Calculations on LiCd<sub>2</sub>InSe<sub>4</sub> in Cm, No. 8 with r2SCAN meta-GGA yield a conventional cell volume of 442.1 Å³ and a number of formula units Z of 2.